DFT results

Compound	Space group	System	Method	Remark	Result	measured
L10 NiPt	P4/mmm	at 300 K	r²SCAN	metallic, and in good metals electrons carry most of the heat; the lattice part leaves out scattering by electrons, so may be too high	κ_e at 300 K (Wiedemann–Franz, PBEsol) 170 W/m-K; lattice contribution to the thermal conductivity 6.7 W/m-K; lattice thermal conductivity κ_l in the absence of isotopic disorder 6.7 W/m-K; phonon thermal conductivity for a grain size of 100 nm 5.1 W/m-K; thermal diffusivity of the lattice 2.2 mm²/s; volumetric heat capacity at constant volume 3.00 MJ/(m³ K); anharmonic phonon line width in % of frequency (heat-capacity-weighted average) 2.0	-
monoclinic CsNiO2	C2/c	-	r²SCAN+U	-	c-axis hole mass m_h,c 2.4 m₀; effective hole mass m_h along the reciprocal axis a* 20 m₀	-
a-La2O3	-	iron substituting for lanthanum (Fe(La)), site-to-site average	HSE	this method failed its lab check; a learned potential made the glass	effective correlation energy U_eff at q = 0 1.98 eV; effective correlation energy U_eff at q = -1 1.20 eV	-
orthorhombic V2Si	Pnma	-	r²SCAN	-	ρ × λ (worst axis) 23.0 ×10⁻¹⁶ Ω m²	-
scheelite-type yttrium orthovanadate	I41/a	under biaxial strain of +2.4% in the (100) plane, other dimensions fixed	GLLB-SC	-	calculated electronic band gap 4.66 eV	unstrained YVO4 (I41/amd): band gap = 3.7 eV (host lattice of activated phosphor)
monoclinic Ba3Cu4Zn2	C2/m	-	r²SCAN	-	CIELAB lightness L* 81; a* -1; colour coordinate b* 5; chroma in the CIE L*a*b* colour space 5	-
tetragonal CaAg2In	P4/mmm	-	r²SCAN	-	average volume per atom 22.2 Å3/atom	-
triclinic Mg2Pd8Pt3	P-1	-	r²SCAN	-	N(E_F) 1.23 per eV per atom	-
BaSi7N10	Pc	electrons	r²SCAN+SOC	-	peak thermoelectric power factor per relaxation time at 300 K 4.3 ×10¹⁰ W/(m K² s); peak thermoelectric power factor per relaxation time at 600 K 10 ×10¹⁰ W/(m K² s); peak thermoelectric power factor per relaxation time at 900 K 16 ×10¹⁰ W/(m K² s)	-
Sr5EuMg2Ag4	I4/mmm	-	SevenNet-l3i5 (machine-learned potential)	-	incompressibility 24 GPa	-
single-layer BiOI/Mg(0001) interface	-	-	r²SCAN+rVV10 with HSE06 band edges	this method failed a lab check: a barrier's change between two contacts, against spectra	p-SBH 2.61 eV	-
orthorhombic Ca3Cu2Ge3	Cmcm	-	r²SCAN	-	unscreened free-carrier plasma energy ħω_p 3.37 eV; lowest of the three principal unscreened plasma energies 2.79 eV; lowest plasmon excitation energy 13.95 eV; opaque-surface solar absorptance α_sol 52 %; luminous transmittance of a 10 nm thick film 26 %; spectral width of the hyperbolic regime 0.00 eV	-
CuGa2AsSe2	I-4m2	interstitial H	r²SCAN with HSE06 band edges	further charges may be stable	transition level ε(+1/-1) measured from the VBM 0.83 eV; transition level ε(+1/-1) measured down from the CBM 0.05 eV	-
trigonal InMnGaF6	P312	neutral lithium interstitial (Li(i)), relative to the pure elements, supercell of 27 atoms	HSE	doubtful: it includes the strain energy of another functional's geometry	formation enthalpy -0.42 eV	-
K3H2At3	P-1	-	r²SCAN+rVV10	-	E_hull 36 meV per atom; crystal density 4.00 g/cm3; energy of formation including the spin-orbit interaction -0.996 eV/atom	-
monoclinic La3PTe2	C2/m	-	r²SCAN+rVV10	-	N(E_F) 0.47 per eV per atom	-
orthorhombic MgSn2O5	Cmcm	fluorine substituting for oxygen (F(O)), site (0, 0.05, 0.12), multiplicity 8, Wyckoff letter f	r²SCAN with HSE06 band edges	-	transition level ε(+1/0) measured from the VBM 3.55 eV; donor ionization energy (+1/0) 0.05 eV	-
orthorhombic CeTeCl	Pnma	(1 0 1) facet, Cl-terminated, with Ce beneath, from the bulk band edges	r²SCAN+rVV10	-	conduction band minimum below the vacuum level 4.21 eV	-
orthorhombic V3Ru3Ir2	Pmmm	-	r²SCAN	-	average volume of vanadium atoms by Bader partitioning 9.2 Å³; average volume of ruthenium atoms by Bader partitioning 15.0 Å³; average volume of iridium atoms by Bader partitioning 18.2 Å³	-
cubic TiNbFe4	F-43m	neutral iron antisite on the titanium site (Fe(Ti)), periodic cell with 24 atoms	GGA-PBEsol	doubtful	N(E) within ~0.4 eV of E_F 1.250 states/eV per atom; spin polarisation near the Fermi level -15.22 %; M_tot per cell 18.11 μ_B; highest spin magnetic moment among all atomic sites 2.301 μ_B	-
hexagonal Na3TeH	P63/mmc	arsenic substituting for tellurium (As(Te)), 1 in every 6 substituted	HSE	-	calculated widest gap in the density of states around E_F 2.165 eV; calculated energy of the lowest unoccupied state relative to the highest occupied state 0.451 eV; M_tot per cell 1 μ_B; highest spin magnetic moment among all atomic sites 0.330 μ_B	-
orthorhombic Li4SnSe4	Pnma	-	HSE	-	calculated electronic band gap 2.62 eV	-
orthorhombic CaMg3O4	Cmmm	-	r²SCAN	-	vibrational free energy at 50 K 67 meV per atom; vibrational free energy at 100 K 66 meV per atom; vibrational free energy at 200 K 60 meV per atom; vibrational free energy at 298 K 48 meV per atom; vibrational free energy at 600 K -28 meV per atom; vibrational free energy at 1000 K -185 meV per atom	-
tetragonal SrCuGe2Si	I4mm	-	GGA-PBEsol	-	average volume per atom 18.7 Å3/atom	-